First-principles data

rutile tin dioxide (P4_2/mnm), nitrogen-for-oxygen substitution, Δμ at the growth limit of lowest defect ΔHf by r²SCAN with HSE06 band edges (remark: further charges may be stable) -> formation energy (charge 0, Fermi level at VBM) 2.72 eV, formation energy (charge -1, Fermi level at VBM) 5.28 eV